Calculated properties

crystal & space group & functional & result \\
\hline
orthorhombic CuTmO$_{3}$ & Pnma & r2SCAN+U & density 8.91 g/cc; E$_{compound}$ − E$_{competing}$ phases 62 meV per atom \\
L10 AgPd & - & r²SCAN & density 11.12 g/cc; E$_{compound}$ − E$_{competing}$ phases 16 meV per atom; cohesive energy per atom 3.55 eV atom⁻¹; D(E$_{F}$) 0.37 per eV per atom \\
ZrTiAs2 & P63mc & r²SCAN & density 6.35 g/cc; E$_{compound}$ − E$_{competing}$ phases 9 meV per atom; cohesive energy per atom 5.22 eV atom⁻¹; D(E$_{F}$) 0.41 per eV per atom \\
TiPt2S2Se4 & Cm & HSE06+D3 & density 7.244 g/cc; average distance from each atom to its closest neighbor 2.420 Å; unit-cell edge length a 18.13 Å; unit cell dimension b 3.586 Å; lattice parameter c 5.769 Å; interaxial angle β in the conventional cell 89.80 degrees \\
monoclinic Sc$_{3}$K$_{2}$Te$_{6}$ & C2/m & r2SCAN+rVV10 & density 4.37 g/cc; E$_{compound}$ − E$_{competing}$ phases 32 meV per atom; cohesive energy per atom 4.04 eV atom⁻¹; D(E$_{F}$) 0.18 per eV per atom \\
glassy Te$_{71}$Si$_{15}$As$_{14}$ & - & a learned potential & density 4.998 g/cc; number of atoms per unit volume 28.587 atoms/nm³; average coordination number 2.566 \\
hexagonal Hf$_{2}$Cu$_{3}$NaO$_{6}$ & P6$_{3}$/mcm & r2SCAN+U & density 6.77 g/cc; E$_{compound}$ − E$_{competing}$ phases 30 meV per atom \\
cubic BaSbO$_{3}$ & Fm$\bar{3}$m & r²SCAN & density 6.68 g/cc; E$_{compound}$ − E$_{competing}$ phases 70 meV per atom; cohesive energy per atom 4.82 eV atom⁻¹ \\
monoclinic Nb$_{2}$OF$_{8}$ & P2/c & r²SCAN & density 3.36 g/cc; E$_{compound}$ − E$_{competing}$ phases 32 meV per atom; cohesive energy per atom 5.34 eV atom⁻¹ \\
trigonal BiYLi$_{2}$Te & P$\bar{3}$m1 & r2SCAN+D4 & density 5.54 g/cc \\
orthorhombic Y$_{4}$CsGe$_{5}$ & Cmcm & PBEsol & density 5.24 g/cc; E$_{compound}$ − E$_{competing}$ phases 43 meV per atom; D(E$_{F}$) 0.55 per eV per atom \\
rhombohedral YCd$_{2}$PO$_{6}$ & R$\bar{3}$ & r²SCAN & density 6.532 g/cc; average distance from each atom to its closest neighbor 1.877 Å; unit-cell edge length a 5.406 Å; lattice parameter c 13.28 Å; mean P-site bond distance (CN = 6) 1.728 Å \\